Crystal & Space group & Theory & Remark & Result \\
\hline
Cs₃UCl₆ & P2₁/c & HSE & - & calculated minimum direct energy gap 2.94 eV \\
Ba$_3$YU$_2$O$_9$ & Cm, no. 8 & HSE & - & calculated minimum direct energy gap 2.21 eV \\
Rb₃Dy₃US₈ & R3̄m & HSE & 4f levels left out & calculated minimum direct energy gap 2.73 eV \\
InVF6 & R-3 & HSE & - & calculated minimum direct energy gap 3.77 eV \\
orthorhombic Ba2SiO4 & Pnma & HSEsol & - & calculated minimum direct energy gap 6.45 eV \\
La$_3$GaTe$_6$ & Cmc2$_1$, no. 36 & r2SCAN+rVV10 & - & calculated minimum direct energy gap 1.33 eV; calculated E$_g$ (with SOC) 1.01 eV \\
Rb$_2$BeZnP$_2$ & Pmma, no. 51 & HSE & - & calculated minimum direct energy gap 1.29 eV; calculated E$_g$ (with SOC) 1.29 eV \\
Zn2GaO2N & P63mc & HSE & - & calculated minimum direct energy gap 2.51 eV; calculated E$_g$ (with SOC) 2.50 eV \\
NaAg$_2$AsSe$_4$ & I$\bar{4}$2m, no. 121 & HSE & - & calculated minimum direct energy gap 1.41 eV \\
Mo$_3$O$_2$S$_4$ & Cm, no. 8 & HSE & - & calculated minimum direct energy gap 1.56 eV; calculated E$_g$ (with SOC) 1.56 eV \\
Na$_4$PbGe$_2$Te$_6$ & C2, no. 5 & r2SCAN+rVV10 & - & calculated minimum direct energy gap 1.47 eV; calculated E$_g$ (with SOC) 1.02 eV \\
Sr$_2$La$_2$O$_5$ & P$\bar{3}$m1, no. 164 & r²SCAN & - & calculated minimum direct energy gap 3.62 eV \\
Ba2NiPtO6 & P-3m1 & HSE & - & calculated minimum direct energy gap 2.53 eV; calculated E$_g$ (with SOC) 2.46 eV; calculated lowest direct energy gap with spin–orbit effects 2.49 eV \\
Rb2ReCl4F2 & C2/m & r2SCAN+rVV10 & - & calculated minimum direct energy gap 1.72 eV; calculated E$_g$ (with SOC) 1.59 eV \\
TlCrAsO$_6$ & C2, no. 5 & r2SCAN+U & - & calculated minimum direct energy gap 0.53 eV \\
GeF$_3$ & Fm$\bar{3}$m, no. 225 & r²SCAN & - & calculated minimum direct energy gap 4.89 eV \\
C$_{17}$H$_{10}$BrNO$_3$ & P$\bar{1}$, no. 2 & HSE & - & calculated minimum direct energy gap 3.15 eV; calculated E$_g$ (with SOC) 3.09 eV \\
KVO$_2$(SO$_4$)·3H$_2$O & P2$_1$, no. 4 & HSE & - & calculated minimum direct energy gap 4.70 eV; calculated E$_g$ (with SOC) 4.68 eV \\
LiGd$_2$OsO$_6$ & P2$_1$/c, no. 14 & HSE & - & calculated minimum direct energy gap 2.61 eV \\
Cs$_3$TlTh$_2$Te$_6$ & C2/m, no. 12 & HSE & - & calculated minimum direct energy gap 1.57 eV; calculated E$_g$ (with SOC) 1.24 eV; calculated lowest direct energy gap with spin–orbit effects 1.46 eV \\
ilmenite-type ZnGeO3 & R-3 & HSE & - & calculated minimum direct energy gap 4.56 eV \\
ordered CuIn$_{0.5}$Al$_{0.5}$Se$_2$ & I$\bar{4}$, no. 82 & r²SCAN & - & calculated minimum direct energy gap 0.69 eV \\
NH$_4$B$_6$PO$_{10}$(OH)$_4$·H$_2$O & P$\bar{1}$, no. 2 & HSE & - & calculated minimum direct energy gap 7.91 eV; calculated E$_g$ (with SOC) 7.91 eV \\
Sr$_2$AcSbO$_6$ & P2$_1$/c, no. 14 & r²SCAN & - & calculated minimum direct energy gap 4.44 eV; calculated E$_g$ (with SOC) 4.00 eV \\